Simulation summary

r²SCAN run on La2CoSi3 (space group Fmmm) finished: La 5d orbital occupancy per atom = 2.2, centroid of the occupied La 5d PDOS (E_F = 0) = -2.37 eV, La 4f orbital occupancy per atom = 0.2, centroid of the occupied La 4f PDOS (E_F = 0) = -1.66 eV, Co 3d orbital occupancy per atom = 7.9, centroid of the occupied Co 3d PDOS (E_F = 0) = -1.85 eV
r²SCAN run on BaAu2Ge2 (space group I4/mmm) finished: Ba 5p orbital occupancy per atom = 6.0, centroid of the occupied Ba 5p PDOS (E_F = 0) = -13.39 eV, Au 5d orbital occupancy per atom = 9.7, centroid of the occupied Au 5d PDOS (E_F = 0) = -4.75 eV, Ge 4s orbital occupancy per atom = 1.6, centroid of the occupied Ge 4s PDOS (E_F = 0) = -8.42 eV
r2SCAN+U run on NaV(AsO4)(CO3) (space group P21) finished: As 4p orbital occupancy per atom = 1.1, centroid of the occupied As 4p PDOS (E_VBM = 0) = -5.77 eV, O 2p orbital occupancy per atom = 4.8, centroid of the occupied O 2p PDOS (E_VBM = 0) = -3.39 eV
r²SCAN run on Na2C2O4N8·3H2O (space group C2, no. 5) finished: H 1s orbital occupancy per atom = 0.4, centroid of the occupied H 1s PDOS (E_VBM = 0) = -7.44 eV